* Ti₂VO₅ (No. 15), start: r²SCAN: spin-polarised G0W0 from r2SCAN (with PBEsol+U's spin-orbit coupling added) splitting of the conduction edge between the spins by G0W0 from r2SCAN with spin-orbit coupling 0.00 eV, margin from the conduction edge up to the lowest empty d level by G0W0 from r2SCAN with spin-orbit coupling 0.00 eV